Computed values

Q: What does r2SCAN+rVV10 give for BCl3 [P63/m]?
A: The modulus of the chlorine nuclear quadrupole coupling e²Qq/h is 40.9 MHz and the Cl NQR frequency ν_NQR (highest line) is 21.5 MHz.

Task: estimate the r2SCAN result for PrAlGe [I4_1md].
Answer: modulus of the germanium nuclear quadrupole coupling e²Qq/h 12.5 MHz and Ge NQR frequency ν_NQR (highest line) 2.01 MHz

Q: What does r2SCAN give for BaBe2H6 [C2/c]?
A: The modulus of the beryllium nuclear quadrupole coupling e²Qq/h is 0.458 MHz and the Be NQR frequency ν_NQR (highest line) is 0.261 MHz.

Q: What does r2SCAN give for Sr2Rh4Bi3Sb [P-4m2]?
A: The modulus of the antimony nuclear quadrupole coupling e²Qq/h is 204 MHz and the Sb NQR frequency ν_NQR (highest line) is 61.3 MHz.

Task: estimate the r2SCAN result for Ba2Ga(OH)7 [C2/c].
Answer: modulus of the gallium nuclear quadrupole coupling e²Qq/h 28.4 MHz and Ga NQR frequency ν_NQR (highest line) 15.8 MHz

Task: estimate the r2SCAN result for Mg3NiAl3Si2 [P-62m].
Answer: modulus of the nickel nuclear quadrupole coupling e²Qq/h 15.2 MHz, Ni NQR frequency ν_NQR (highest line) 7.60 MHz, aluminum electric field gradient (Vzz) 0.91 ×10²¹ V/m², ηQ(Al) 0.75, modulus of the aluminum nuclear quadrupole coupling e²Qq/h 3.22 MHz and Al NQR frequency ν_NQR (highest line) 0.888 MHz

Task: estimate the r2SCAN result for La3GaGe [Pmmn].
Answer: modulus of the germanium nuclear quadrupole coupling e²Qq/h 27.9 MHz and Ge NQR frequency ν_NQR (highest line) 4.57 MHz

Task: estimate the r2SCAN+rVV10 result for Cs2VAt5 [Fmm2].
Answer: modulus of the vanadium nuclear quadrupole coupling e²Qq/h 12.1 MHz and V NQR frequency ν_NQR (highest line) 2.49 MHz

Task: estimate the r2SCAN result for GaNbS2 [P-6m2].
Answer: modulus of the niobium nuclear quadrupole coupling e²Qq/h 35.9 MHz, Nb NQR frequency ν_NQR (highest line) 5.98 MHz, sulfur electric field gradient (Vzz) 1.71 ×10²¹ V/m², ηQ(S) 0.00, modulus of the sulfur nuclear quadrupole coupling e²Qq/h 2.86 MHz and S NQR frequency ν_NQR (highest line) 1.43 MHz

Q: What does r2SCAN give for La3CuZn [Cmcm]?
A: The modulus of the zinc nuclear quadrupole coupling e²Qq/h is 0.844 MHz and the Zn NQR frequency ν_NQR (highest line) is 0.253 MHz.

Q: What does r2SCAN give for Fe3GaAl2 [Pmmm]?
A: The modulus of the aluminum nuclear quadrupole coupling e²Qq/h is 4.15 MHz and the Al NQR frequency ν_NQR (highest line) is 1.22 MHz.

Q: What does r2SCAN+U give for Li4BiNiO6 [C2]?
A: The modulus of the nickel nuclear quadrupole coupling e²Qq/h is 31.6 MHz and the Ni NQR frequency ν_NQR (highest line) is 15.8 MHz.

Q: What does r2SCAN give for SrCuInP2 [C2/m]?
A: The modulus of the copper nuclear quadrupole coupling e²Qq/h is 57.2 MHz, the Cu NQR frequency ν_NQR (highest line) is 28.6 MHz, the indium electric field gradient (Vzz) is 23.2 ×10²¹ V/m², the ηQ(In) is 0.31, the modulus of the indium nuclear quadrupole coupling e²Qq/h is 432 MHz and the In NQR frequency ν_NQR (highest line) is 71.5 MHz.

Q: What does r2SCAN give for LuCuSeS [P3m1]?
A: The modulus of the sulfur nuclear quadrupole coupling e²Qq/h is 5.06 MHz and the S NQR frequency ν_NQR (highest line) is 2.53 MHz.

Q: What does r2SCAN+U give for Sr2InWO6 [P2_1/c]?
A: The modulus of the indium nuclear quadrupole coupling e²Qq/h is 132 MHz, the In NQR frequency ν_NQR (highest line) is 22.0 MHz, the tungsten electric field gradient (Vzz) is 9.24 ×10²¹ V/m² and the ηQ(W) is 0.13.

Task: estimate the r2SCAN result for TaNbC2 [R-3m].
Answer: modulus of the niobium nuclear quadrupole coupling e²Qq/h 1.85 MHz, Nb NQR frequency ν_NQR (highest line) 0.308 MHz and carbon electric field gradient (Vzz) 0.01 ×10²¹ V/m²